Calculated properties

Pd$_4$Ca$_3$Ge$_2$ [No. 12] by DFT (r2SCAN) => V$_{zz}$(Ge) 7.77 ×10²¹ V/m², quadrupole asymmetry parameter for germanium 0.17, Ge NQCC (absolute value) 36.8 MHz, highest nuclear quadrupole resonance frequency of germanium 6.12 MHz
Fe$_2$Mg$_2$Sc$_5$ [No. 64] by DFT (r2SCAN) => V$_{zz}$(Mg) -0.88 ×10²¹ V/m², quadrupole asymmetry parameter for magnesium 0.20, Mg NQCC (absolute value) 4.26 MHz, highest nuclear quadrupole resonance frequency of magnesium 1.27 MHz, V$_{zz}$(Fe) 1.36 ×10²¹ V/m², quadrupole asymmetry parameter for iron 0.92